DFT results

At the BLYP level, ScIn2Al3N6 in P31m (remark: doubtful: it includes the strain energy of another functional's geometry) shows a ΔH_mix relative to InAlN2 (P3m1) and ScAlN2 (P3m1) of -2.762 meV/atom.